First-principles data

Compound; Space group; Functional; Result
alpha-cadmium diphosphide; -; AM05; "unit-cell volume 276.2 Å³; number of atoms in the cell 12"
K2Ra; #194; r2SCAN; unit-cell volume (Z = 4) 902.8 Å³
NaRaNiGe; #63; r2SCAN; unit-cell volume (Z = 4) 535.2 Å³
hafnium disulfide (HfS2); #12; rVV10; "unit-cell volume 275.8 Å³; number of atoms in the cell 12; volume per atom 22.98 Å³"
Ba3CaP2Cl2; #8; r2SCAN+rVV10; "unit-cell volume 517.4 Å³; number of formula units Z 2"
Nb2CrFe; #123; MACE-MPA-0 (machine-learned potential); unit-cell volume (4 atoms) 58.97 Å³
Pt2Mo-type MoNi2; -; SevenNet-l3i5 (machine-learned potential); "unit-cell volume (Z = 2) 74.49 Å³; volume per atom 12.41 Å³"
Sr5VSb4; #2; r2SCAN; unit-cell volume (40 atoms) 1430 Å³